We ran r²SCAN, quasi-harmonic to first order, at constant pressure, with the electrons' part, if any on hexagonal Ho₅Al₄ intermetallic (P6₃/mcm) and found that its heat capacity at constant pressure at 300 K (r2SCAN) is 222.3 J/(mol K).
When orthorhombic LaPtSi₂ (lanthanum platinum silicide) (Cmcm) is calculated with r²SCAN, the heat capacity at constant volume (50 K) is 26.4 J/(mol K), the heat capacity at constant volume (100 K) is 56.8 J/(mol K), the heat capacity at constant volume (200 K) is 83.2 J/(mol K), the heat capacity at constant volume (298 K) is 91.6 J/(mol K), the heat capacity at constant volume (600 K) is 97.6 J/(mol K) and the heat capacity at constant volume (1000 K) is 98.8 J/(mol K).
We ran r²SCAN+U+rVV10 on triclinic RbTi₂Cl₈ (rubidium titanium chloride) (P1̄) and found that its energy above the convex hull is 127 meV per atom, its D(E_F) is 0.93 per eV per atom, its unrenormalised electronic heat capacity coefficient is 24.1 mJ/(mol K²) and its mass per unit volume is 2.44 g/cm3.
We ran r²SCAN on trigonal CaSnRuO₆ (calcium tin ruthenium oxide) (P3̄1c) and found that its energy above the convex hull is 107 meV per atom, its cohesive energy is 4.92 eV per atom, its D(E_F) is 0.45 per eV per atom, its unrenormalised electronic heat capacity coefficient is 9.54 mJ/(mol K²), its mass per unit volume is 5.01 g/cm3 and its energy of formation including the spin-orbit interaction is -1.728 eV per atom.
When trigonal NaMgS₂O₈ (P3̄m1) is calculated with r²SCAN, the energy above the convex hull is 96 meV per atom, the cohesive energy is 4.39 eV per atom, the D(E_F) is 0.50 per eV per atom, the unrenormalised electronic heat capacity coefficient is 14.2 mJ/(mol K²) and the mass per unit volume is 2.61 g/cm3.
When monoclinic Pd₃Bi₂Se (palladium bismuth selenide) (C2/c) is calculated with r²SCAN, the energy above the convex hull is 95 meV per atom, the cohesive energy is 3.47 eV per atom, the D(E_F) is 0.36 per eV per atom, the unrenormalised electronic heat capacity coefficient is 5.10 mJ/(mol K²), the mass per unit volume is 11.08 g/cm3 and the energy of formation including the spin-orbit interaction is -0.201 eV per atom.
When cubic GaCr₄S₈ (gallium chromium sulfide) (F4̄3m) is calculated with r²SCAN, the energy above the convex hull is 13 meV per atom, the cohesive energy is 4.06 eV per atom, the D(E_F) is 0.72 per eV per atom, the unrenormalised electronic heat capacity coefficient is 22.0 mJ/(mol K²) and the mass per unit volume is 3.68 g/cm3.
We ran r²SCAN on orthorhombic Ag₃Au₂ intermetallic (Immm) and found that its energy above the convex hull is 0.0 meV per atom, its cohesive energy is 3.16 eV per atom, its D(E_F) is 0.24 per eV per atom, its unrenormalised electronic heat capacity coefficient is 2.85 mJ/(mol K²), its mass per unit volume is 13.74 g/cm3 and its energy of formation including the spin-orbit interaction is -0.070 eV per atom.
When hexagonal LaPd₂Al₃ intermetallic (P6/mmm) is calculated with r²SCAN, the energy above the convex hull is 0.0 meV per atom, the cohesive energy is 4.70 eV per atom, the D(E_F) is 0.42 per eV per atom, the unrenormalised electronic heat capacity coefficient is 6.00 mJ/(mol K²) and the mass per unit volume is 6.44 g/cm3.
When hexagonal Ti₅VGa₃ intermetallic (P6₃/mcm) is calculated with r²SCAN, the energy above the convex hull is 20 meV per atom, the cohesive energy is 4.50 eV per atom, the D(E_F) is 0.66 per eV per atom, the unrenormalised electronic heat capacity coefficient is 13.95 mJ/(mol K²) and the mass per unit volume is 5.83 g/cm3.
We ran r²SCAN on cubic TmS (thulium sulfide) (Fm3̄m) and found that its energy above the convex hull is 0.0 meV per atom, its D(E_F) is 0.41 per eV per atom, its unrenormalised electronic heat capacity coefficient is 1.94 mJ/(mol K²) and its mass per unit volume is 8.44 g/cm3.
We ran r²SCAN on Mg2NF (I41/amd) and found that its S_vib(50 K) is 2.0 J/(mol K), its S_vib(100 K) is 12.0 J/(mol K), its S_vib(200 K) is 42.0 J/(mol K), its S_vib(298 K) is 69.6 J/(mol K), its S_vib(600 K) is 130.0 J/(mol K) and its S_vib(1000 K) is 178.8 J/(mol K).
We ran r²SCAN on Pd₂Al with indium occupying 4 out of 8 aluminum sites and found that its relative formation volume ΔV_f/V_elements is -8.83 %, its heat of formation is -0.6929 eV/atom and its E(compound) − E(competing phases) is 0.0142 eV/atom.
When monoclinic Sr₆CuRu₂O₁₂ (strontium copper ruthenium oxide) (C2/m) is calculated with r²SCAN, the S_vib(50 K) is 38 J/(mol K), the S_vib(100 K) is 145 J/(mol K), the S_vib(200 K) is 351 J/(mol K), the S_vib(298 K) is 512 J/(mol K), the S_vib(600 K) is 842 J/(mol K) and the S_vib(1000 K) is 1100 J/(mol K).
We ran r²SCAN on monoclinic Fe₃Ni₆Rh intermetallic (P2₁/m) and found that its energy above the convex hull is 78 meV per atom, its cohesive energy is 4.81 eV per atom, its D(E_F) is 0.68 per eV per atom, its unrenormalised electronic heat capacity coefficient is 16.0 mJ/(mol K²) and its mass per unit volume is 9.11 g/cm3.
When Ba2CdB6O12 (R-3) is calculated with r²SCAN, the S_vib(50 K) is 36 J/(mol K), the S_vib(100 K) is 116 J/(mol K), the S_vib(200 K) is 256 J/(mol K), the S_vib(298 K) is 370 J/(mol K), the S_vib(600 K) is 630 J/(mol K) and the S_vib(1000 K) is 865 J/(mol K).
We ran r²SCAN+rVV10 on amorphous B43N29C28 at 3.231 g/cm³ (remark: a learned potential made the glass; the glass is under strong stress) and found that its vibrational entropy S_vib at 300 K is 0.544 k_B per atom and its zero-point vibrational energy is 154 meV per atom.
We ran r²SCAN on cubic Y₄PtIn₁₂ intermetallic (Im3̄m) and found that its energy above the convex hull is 50 meV per atom, its cohesive energy is 3.54 eV per atom, its D(E_F) is 0.22 per eV per atom, its unrenormalised electronic heat capacity coefficient is 8.8 mJ/(mol K²), its mass per unit volume is 7.82 g/cm3 and its energy of formation including the spin-orbit interaction is -0.541 eV per atom.
When tetragonal PdAg₂ intermetallic (I4/mmm) is calculated with r²SCAN, the energy above the convex hull is 12 meV per atom, the cohesive energy is 3.34 eV per atom, the D(E_F) is 0.35 per eV per atom, the unrenormalised electronic heat capacity coefficient is 2.46 mJ/(mol K²) and the mass per unit volume is 10.88 g/cm3.
When tetragonal La₂MnPt₃Si₄ (lanthanum manganese platinum silicide) (P4̄m2) is calculated with r²SCAN, the energy above the convex hull is 0.0 meV per atom, the cohesive energy is 5.76 eV per atom, the D(E_F) is 0.38 per eV per atom, the unrenormalised electronic heat capacity coefficient is 9.0 mJ/(mol K²), the mass per unit volume is 9.33 g/cm3 and the energy of formation including the spin-orbit interaction is -1.080 eV per atom.
When monoclinic Sr₂WN₃ (strontium tungsten nitride) (C2/c) is calculated with r²SCAN, the energy above the convex hull is 78 meV per atom, the cohesive energy is 5.36 eV per atom, the D(E_F) is 0.25 per eV per atom, the unrenormalised electronic heat capacity coefficient is 3.48 mJ/(mol K²), the mass per unit volume is 6.71 g/cm3 and the energy of formation including the spin-orbit interaction is -1.034 eV per atom.
We ran PET-OMAD-S (machine-learned potential) on GaSb-I and found that its mean linear thermal expansivity at 300 K is 6.646 10⁻⁶/K, its Grüneisen coefficient at a temperature of 300 K is 0.689, its heat capacity at constant pressure (300 K) is 47.88 J/(mol K) and its third-law entropy at 298.15 K is 78.66 J/(mol K). In the lab, it shows a linear thermal expansion coefficient of 6.1 10⁻⁶/K (cubic, single crystal, 300 K), a Grüneisen parameter of 0.75 (high-temperature value, thermal expansion), a heat capacity of 48 J/(mol K) and a standard entropy of 76.1 J/(mol K) (298 K).
We ran PBEsol on BaMg2As2 (I4/mmm) and found that its third-law entropy at 298.15 K is 180.15 J/(mol K).
We ran r²SCAN on monoclinic La₂Ni₃Si₂ (lanthanum nickel silicide) (C2/m) and found that its energy above the convex hull is 104 meV per atom, its cohesive energy is 5.06 eV per atom, its D(E_F) is 0.65 per eV per atom, its unrenormalised electronic heat capacity coefficient is 10.64 mJ/(mol K²) and its mass per unit volume is 6.78 g/cm3.
We ran PBEsol+DMFT on the (110) face of tetragonal TiTa₄Mn₅ intermetallic (P4/mmm) (thickness t = 4.3 Å) and found that its electronic specific heat coefficient C_el/T is 82.68 mJ/(mol K²).
We ran PBEsol+DMFT on orthorhombic Hf₃Ti₃AlIn intermetallic (Pmm2) and found that its electronic specific heat coefficient C_el/T is 18.584 mJ/(mol K²).
We ran PBEsol+DMFT on cubic V₆WSn intermetallic (Pm3̄) and found that its electronic specific heat coefficient C_el/T is 18.784 mJ/(mol K²).
We ran r²SCAN on monoclinic Sc₂CoAs (scandium cobalt arsenide) (P2₁/m) and found that its energy above the convex hull is 137 meV per atom, its cohesive energy is 4.72 eV per atom, its D(E_F) is 0.27 per eV per atom, its unrenormalised electronic heat capacity coefficient is 2.56 mJ/(mol K²) and its mass per unit volume is 5.31 g/cm3.
When orthorhombic Ag₂CuTaS₄ (silver copper tantalum sulfide) (Pmn2₁) is calculated with r²SCAN, the S_vib(50 K) is 61.6 J/(mol K), the S_vib(100 K) is 129.6 J/(mol K), the S_vib(200 K) is 232.0 J/(mol K), the S_vib(298 K) is 302.4 J/(mol K), the S_vib(600 K) is 435.2 J/(mol K) and the S_vib(1000 K) is 536.0 J/(mol K).
When tetragonal Ni₂As (nickel arsenide) (P4/nmm) is calculated with PBEsol+DMFT, the electronic specific heat coefficient C_el/T is 7.944 mJ/(mol K²).
We ran PBEsol+DMFT on tetragonal MnFe intermetallic (P4/mmm) and found that its electronic specific heat coefficient C_el/T is 11.602 mJ/(mol K²).
We ran r²SCAN on Sc2Pt9Sb (P4/mmm) and found that its energy above the convex hull is 37 meV per atom, its cohesive energy is 5.96 eV per atom, its D(E_F) is 0.50 per eV per atom, its unrenormalised electronic heat capacity coefficient is 14.0 mJ/(mol K²), its mass per unit volume is 16.99 g/cm3 and its energy of formation including the spin-orbit interaction is -0.780 eV per atom.